Calculated properties

BiNiO$_3$ (R3c, no. 161) by r2SCAN+U+rVV10 => density 9.20 g/cm³, energy above the lowest-energy combination of other phases 65 meV/atom, electronic DOS g(E$_F$) 0.12 per eV per atom
Ba$_4$O$_3$Cl$_2$ (P$\bar{6}$2m, no. 189) by r2SCAN+rVV10 => density 5.25 g/cm³, energy above the lowest-energy combination of other phases 189 meV/atom, crystal binding energy relative to isolated atoms 4.96 eV per atom
Sr3W2O9 (C2/c) by r2SCAN => density 7.11 g/cm³, energy above the lowest-energy combination of other phases 17 meV/atom, crystal binding energy relative to isolated atoms 6.26 eV per atom
Na2HgF4 (Pbam) by r2SCAN => density 5.49 g/cm³, energy above the lowest-energy combination of other phases 18 meV/atom, crystal binding energy relative to isolated atoms 3.24 eV per atom
LiSrAlF$_6$ (LiSAF) by r2SCAN => density 3.43 g/cm³, energy above the lowest-energy combination of other phases -2 meV/atom, crystal binding energy relative to isolated atoms 5.23 eV per atom [measured: density = 3.45 g/cm³ (trigonal, 300 K)]
Y$_2$NiOsO$_6$ (P2$_1$/c, no. 14) by r2SCAN => density 7.67 g/cm³, energy above the lowest-energy combination of other phases 45 meV/atom, crystal binding energy relative to isolated atoms 6.30 eV per atom
BeTa$_2$Se$_2$ (P$\bar{3}$m1, no. 164) by optB86b-vdW => density 9.51 g/cm³, energy above the lowest-energy combination of other phases 192 meV/atom, electronic DOS g(E$_F$) 0.28 per eV per atom
Ti$_4$GeC$_3$ (R$\bar{3}$m, no. 166) by r2SCAN => density 5.28 g/cm³, energy above the lowest-energy combination of other phases 31 meV/atom, crystal binding energy relative to isolated atoms 6.61 eV per atom, electronic DOS g(E$_F$) 0.26 per eV per atom
CaMgNi$_6$C$_2$ (Fm$\bar{3}$m, no. 225) by PBE => density 6.23 g/cm³, energy above the lowest-energy combination of other phases 70 meV/atom, crystal binding energy relative to isolated atoms 4.83 eV per atom, electronic DOS g(E$_F$) 1.14 per eV per atom
Pb$_3$Re$_2$O$_8$F$_4$ (C2, no. 5) by r2SCAN+rVV10 => density 7.33 g/cm³, crystal binding energy relative to isolated atoms 5.03 eV per atom
RbK3O2 (P42/mcm) by r2SCAN => density 2.88 g/cm³, energy above the lowest-energy combination of other phases 8 meV/atom, crystal binding energy relative to isolated atoms 2.63 eV per atom
Tl$_7$Fe$_2$F$_{11}$ (C2/m, no. 12) by r2SCAN+U => density 7.99 g/cm³, energy above the lowest-energy combination of other phases 11 meV/atom
YNb$_2$Si$_2$ (I4/mmm, no. 139) by r2SCAN => density 5.83 g/cm³, energy above the lowest-energy combination of other phases 40 meV/atom, crystal binding energy relative to isolated atoms 6.00 eV per atom, electronic DOS g(E$_F$) 0.33 per eV per atom
Ag$_2$BaTiS$_4$ (Fddd, no. 70) by PBE => density 4.55 g/cm³, energy above the lowest-energy combination of other phases -6 meV/atom, crystal binding energy relative to isolated atoms 4.14 eV per atom
K2Pb2Se3 (I213) by r2SCAN+rVV10 => density 5.77 g/cm³, energy above the lowest-energy combination of other phases 16 meV/atom, crystal binding energy relative to isolated atoms 3.24 eV per atom
Tl2IBr (Fm-3m) by r2SCAN+rVV10 => density 7.57 g/cm³, energy above the lowest-energy combination of other phases 16 meV/atom, crystal binding energy relative to isolated atoms 2.73 eV per atom
NaAuO$_2$ (C2/m, no. 12) by r2SCAN => density 7.84 g/cm³, crystal binding energy relative to isolated atoms 3.44 eV per atom
SrCd$_2$O$_3$ (R3m, no. 160) by r2SCAN => density 6.43 g/cm³, energy above the lowest-energy combination of other phases 94 meV/atom, crystal binding energy relative to isolated atoms 3.82 eV per atom
RbScCr2O8 (C2/m) by r2SCAN => density 2.94 g/cm³, energy above the lowest-energy combination of other phases -70 meV/atom, crystal binding energy relative to isolated atoms 5.25 eV per atom
Cu$_2$SnSiS$_4$ (P3$_1$21, no. 152) by r2SCAN+rVV10 => density 4.23 g/cm³, energy above the lowest-energy combination of other phases 46 meV/atom, crystal binding energy relative to isolated atoms 4.11 eV per atom
Be$_2$AlAsSe$_2$ (Pmn2$_1$, no. 31) by r2SCAN => density 4.02 g/cm³, energy above the lowest-energy combination of other phases 47 meV/atom, crystal binding energy relative to isolated atoms 3.97 eV per atom
Eu$_2$YBe$_2$Si$_4$ (P$\bar{3}$m1, no. 164) by r2SCAN => density 4.99 g/cm³, crystal binding energy relative to isolated atoms 4.44 eV per atom, electronic DOS g(E$_F$) 0.48 per eV per atom
TaMoN$_2$ (P$\bar{6}$m2, no. 187) by PBEsol => density 12.31 g/cm³, mean nearest-neighbour distance 2.191 Å, lattice parameter a 2.891 Å, c lattice constant 5.684 Å, average Ta-site bond length (6 nearest neighbors) 2.194 Å
MgF$_2$·5H$_2$O (Pbcn, no. 60) by r2SCAN+D3 => density 1.72 g/cm³